MgAs2O4 (P42/mbc), at T = 300 K | DFT-r2SCAN | wavenumber below which vibrational modes carry 50% of the heat current 53 cm-1 | wavenumber below which vibrational modes carry 90% of the heat current 269 cm-1